Calculated properties

According to vdW-DF-C09, CaC12 (space group P6/mmm, #191) has a unit-cell volume (Z = 1) of 121.2 Å³. According to DFT-r2SCAN, Sc2Ti2O5Se2 (space group I4/mmm, #139) has a unit cell volume of 339.5 Å³, a number of atoms in the cell of 22 and a volume per atom of 15.43 Å³. At the MACE-MPA-0 (machine-learned potential) level, In4NPAs2 (space group P-4m2, #115) shows a unit cell volume of 198.9 Å³ and a number of formula units Z of 1. At the DFT-PBEsol level, TiMoCu (space group P4/nmm, #129) shows a volume of the unit cell (6 atoms) of 85.10 Å³. According to DFT-PBEsol, KAlSe2 (space group I-42d, #122) has a cell volume of 449.9 Å³, a number of formula units Z of 4 and a volume per atom of 28.12 Å³. According to r2SCAN+rVV10, Ba2AuP3 (space group P21/c, #14) has a volume of the unit cell of 613.2 Å³ and a number of formula units Z of 4. At the DFT-r2SCAN level, LaPdSb (space group P63mc, #186) shows a volume of the conventional unit cell of 153.1 Å³ and a number of formula units Z of 2. According to vdW-DF-cx, Ta4AlC3 (space group P63/mmc, #194) has a conventional cell volume of 202.1 Å³ and a number of formula units Z of 2. According to r2SCAN+rVV10, Bi2SnS5 (space group C2/m, #12) has a unit cell volume of 774.4 Å³, a number of atoms in the cell of 32 and a volume per atom of 24.20 Å³. At the DFT-PBE level, RhRuS3 (space group R32, #155) shows a cell volume V (hexagonal axes, Z = 6) of 494.1 Å³. At the DFT (LDA) level, CrB3 (space group R-3m, #166) shows a volume of the unit cell (hexagonal axes, Z = 6) of 182.9 Å³. According to PET-OMat-S (machine-learned potential), Hg3Zn3Se2S2Te2 (space group Cm, #8) has a unit cell volume (Z = 2) of 667.0 Å³.